DFT results

Formula, Space group, Case, Theory, E_vac − EF [eV]
Tb₄FeGa₁₂, Im3̄m, "(110)-oriented surface, terminated by a half-occupied layer of Ga over 2 Ga and Tb₂FeGa₂", r2SCAN, 4.20
Ti6WIr5, Cmmm, "(010) surface, 19.3 Å film", HSE06, 4.65
BaSrAs6, Cm, "(110) surface, ending in half a plane of Ba over As", r²SCAN+rVV10, 2.85
MnB₄ (manganese tetraboride), P2₁/c, "(100)-oriented surface, non-spin-polarized", LDA, 4.93
GeTe2, P-3m1, (11-21) surface, r²SCAN+rVV10, 4.89
UMoC₂, Pnma, (011)-oriented surface, PBEsol, 2.70
Nd2Cu2Cd, Cmmm, "(110) surface, 4.0 Å film", PBEsol+SOC, 2.61
Y₂MgZn₃, P3̄m1, (0001)-oriented surface, r2SCAN, 3.36